sodium lithium magnesium sulfide NaLiMgS2 (P3m1, no. 156) by DFT-HSE06 => computed band gap 3.99 eV
La4AgIn intermetallic (P21/m, no. 11) by DFT-r2SCAN => elastic stiffness C46 0.5 GPa
WCo3 intermetallic (P-6m2, no. 187) by DFT-r2SCAN => computed band gap 0.00 eV
TiV intermetallic (Pm, no. 6) by DFT-r2SCAN => computed band gap 0.00 eV
NbNiCuAl intermetallic (I-4m2, no. 119) by DFT-r2SCAN => cell volume per atom 13.5 A^3/atom
P63/mmc Ta2GaC(0001) on P42/mnm ZnF2(100) by r²SCAN+rVV10 (remark: this method failed a lab check: work of separation) => interfacial work of separation 2.35 J/m^2
Sc2SbS (R-3m) by Meep, on r²SCAN+rVV10 => extinction ratio of the wire-grid polariser at a wavelength of 248 nm 31.1 dB, WGP transmittance at 248 nm 44 %
amorphous O-Y (40 at.% Y, balance O), interstitial Cu, averaged over sites by DFT-HSE06 (remark: this method missed its lab check; a learned potential made the glass; only 1 of 5 sites gave a value) => ε_vert(+1→0) − E_VBM 5.18 eV, E_C − E_t, vertical transition +1 → 0 0.04 eV
MgV6O5F19 (P1, no. 1) by a test of r²SCAN+U's magnetic order (no splitting calculated) (remark: not an altermagnet) => average altermagnetic spin splitting (HSE06) 0.000 eV
InGa5As6 (P31m), +3% uniaxial strain along [11-20] by MACE-MPA-0 (machine-learned potential) => strain energy per atom 5.178 meV atom⁻¹, σ_uniaxial (tensile > 0) 2.261 GPa
Ca4Cu (P-1), Li substituting for Cu, 1 in 6 by DFT-PBEsol => substitution energy E_sub 0.37 eV
Fm-3m CaTe(100) on P63/mmc MoTe2(0001) by r²SCAN+rVV10 => interfacial work of separation 0.299 J/m^2, minimum atom–atom distance between film and substrate 3.92 Å, potential step due to the interface dipole -0.0990 eV
HfCoNiAl intermetallic (F-43m, no. 216) by DFT-r2SCAN => real part of the dielectric function at 633 nm 9.4, imaginary part of the dielectric function at 633 nm 30
Ag4Zn2Al5 intermetallic (C2/m, no. 12) by DFT-r2SCAN => average Bader volume of Ag 22.1 Å³, average Bader volume of Zn 15.5 Å³, average Bader volume of Al 12.4 Å³
C4H4CoN2O6V2 (C2/c, no. 15) by r²SCAN+rVV10 => root-mean-square displacement of nitrogen atoms along a at 298 K 0.100 Å, root-mean-square displacement of nitrogen atoms along b at 298 K 0.109 Å, square root of the c-axis mean-square displacement (MSD) of N at 298 K 0.129 Å, root-mean-square displacement of hydrogen atoms along a at 298 K 0.186 Å, root-mean-square displacement of hydrogen atoms along b at 298 K 0.146 Å, square root of the c-axis mean-square displacement (MSD) of H at 298 K 0.276 Å
Mg3Si6P8 (P4332), Ge on P's site, site 8c at 0.35 0.35 0.35 by r²SCAN with HSE06 band edges => zero-phonon transition energy for electron capture by the q = 0 defect 2.01 eV, relaxation energy for electron capture in charge state 0 0.40 eV, mean energy of the phonons coupled to electron capture by a center of charge 0 33 meV, lower bound to the Huang-Rhys S factor for electron capture at a centre in charge state 0 12.0, classical barrier for nonradiative electron capture in the 0 charge state 1.64 eV, E_em (radiative e⁻ capture, initial charge 0) 1.61 eV
Mg4TiZn5 intermetallic (P4/mmm, no. 123) by DFT-r2SCAN => cell volume per atom 16.8 A^3/atom
YAg3O4 (Pm-3n) by Meep, on r²SCAN => extinction ratio of the wire-grid polariser at a wavelength of 248 nm 24.6 dB, WGP transmittance at 248 nm 47 %
Nb3Au2 intermetallic (I4/mmm, no. 139), at a temperature of 300 K by DFT-r2SCAN => phonon frequency below which 50% of the heat is carried 51 cm^-1, phonon frequency below which 90% of the heat is carried 159 cm^-1
Y2Pt3AgGa4 intermetallic (P-4m2, no. 115) by DFT-r2SCAN => nearest-neighbour Pt–Ga distance 2.43 Å, nearest-neighbour Ag–Ga distance 2.55 Å, nearest-neighbour Y–Pt distance 3.18 Å
Ba3Te2O9 (P63/mmc, no. 194) by DFT-r2SCAN => Raman shift Δν̃ of the most intense peak 757 cm^-1, percentage contribution of the strongest mode to the total integrated Raman intensity 37, Raman scattering efficiency S of the strongest mode 270 ×10⁻⁹ per cm per sr, Raman efficiency summed over all modes 710 ×10⁻⁹ per cm per sr, average electronic contribution to the dielectric constant 3.58
CsCl-type thallium bromide (Pm-3m, no. 221), structure from r2SCAN with the rVV10 vdW correction by r²SCAN0 => computed band gap 3.41 eV [lab value: band gap 2.64 eV (cubic, 4.2 K)]
potassium silver scandium chloride KAg2ScCl6 (R3, no. 146) by r²SCAN+rVV10 => ab-plane effective electron mass 6.5 m_0, c-axis electron effective mass 25 m_0
strontium phosphide SrP15 (P-1, no. 2), (0 0 1) facet, terminated by P over 2 P by r²SCAN+rVV10 => energy per unit area to cleave the crystal 26.2 meV Å⁻², mean in-plane tensile surface stress 0.4 N/m